Computed values

With anisotropic Eliashberg theory in PBEsol, with spin-orbit coupling, we obtain for A15 SnTa3 a superconducting transition temperature from anisotropic Eliashberg theory including spin-orbit coupling of 19.4 K.